DFT results

| formula | space group | case | method | remark | result |
|---|---|---|---|---|---|
| Al₆WZr | P4/mmm | - | EAM (force field) | doubtful: it relaxed to a cell whose proportions differ from the given one's by over 8% | lowest zone-centre optic mode frequency (negative when imaginary) 58.17 1/cm |
| Al₂GaN₄Sc | P4̄2m | (001) biaxial strain, ε_∥ = +3.6%, ε_⊥ = 0 | DFT (PBEsol) | - | lowest zone-centre optic mode frequency (negative when imaginary) 201.6 1/cm |
| H₂ThV₂ | P6/mmm | - | DFT (PBEsol) | - | lowest zone-centre optic mode frequency (negative when imaginary) 142.3 1/cm |
| fluorite-type H₂Nb | - | ε_[001] = -2.4%, uniaxial | DFT (PBEsol) | - | lowest zone-centre optic mode frequency (negative when imaginary) 1114 1/cm; phonon-limited basal-plane resistivity at 300 K 10.84 μΩ·cm; phonon-limited electrical resistivity ρ_c at 300 K 13.13 μΩ·cm; electron-phonon coupling strength λ 0.409; electron mean free path at 300 K 7.446 nm |
| Al₅Mo₃ | P4/mmm | - | r2SCAN meta-GGA | - | lowest zone-centre optic mode frequency (negative when imaginary) 99.50 1/cm |
| hcp Hf | P6₃/mmc | - | DFT (PBE) | - | lowest zone-centre optic mode frequency (negative when imaginary) 82.47 1/cm |
| AsGaP₂Sb₂ | I4̄m2 | - | DFT (PBEsol) | - | lowest zone-centre optic mode frequency (negative when imaginary) -27.78 1/cm |
| RuPdSi2 | P4/mmm | - | DFT (PBEsol) | - | lowest zone-centre optic mode frequency (negative when imaginary) 68.69 1/cm |
| rock-salt CaSe | Fm-3m | +1% biaxial strain in the (001) plane | DFT (PBEsol) | - | lowest zone-centre optic mode frequency (negative when imaginary) 168.8 1/cm; lattice thermal conductivity at 300 K, averaged over x, y and z 13.28 W m-1 K-1; κ_L perpendicular to c at 300 K 12.60 W m-1 K-1; lattice thermal conductivity parallel to c (300 K) 14.64 W m-1 K-1; directionally averaged lattice thermal conductivity at 300 K without isotope scattering 14.39 W m-1 K-1 |
| GaInTe₂ | R3m | - | PBE+D3(BJ) | - | lowest zone-centre optic mode frequency (negative when imaginary) 38.22 1/cm |
| PtRh₃ | P6̄m2 | - | DFT (PBEsol) | - | lowest zone-centre optic mode frequency (negative when imaginary) 69.70 1/cm; phonon-limited basal-plane resistivity at 300 K 13.14 μΩ·cm; phonon-limited electrical resistivity ρ_c at 300 K 10.36 μΩ·cm; electron-phonon coupling strength λ 0.523; electron mean free path at 300 K 3.829 nm |
| O₄TaV | I4̄m2 | - | MACE-MPA-0 (machine-learned potential) | - | lowest zone-centre optic mode frequency (negative when imaginary) 64.30 1/cm |
| Hf₂MoN₄Ti | I4/mmm | - | PET-OMat-S (machine-learned potential) | - | lowest zone-centre optic mode frequency (negative when imaginary) -178.9 1/cm |
| InN₄Sc₂Y | Cmmm | - | PET-OMat-S (machine-learned potential) | - | lowest zone-centre optic mode frequency (negative when imaginary) 112.7 1/cm |
| Ge₅Si₇ | Pmm2 | - | GFN1-xTB (tight binding) | - | lowest zone-centre optic mode frequency (negative when imaginary) 58.73 1/cm |
| TaAgCuAl | P4mm | - | SevenNet-0 (machine-learned potential) | doubtful: it relaxed to a cell whose proportions differ from the given one's by over 8% | lowest zone-centre optic mode frequency (negative when imaginary) 114.3 1/cm |